Computed values

formula, space group, functional, net magnetic moment μ [μB per atom]
RaAg2S2, "P-3m1, no. 164", DFT-r2SCAN, 0.0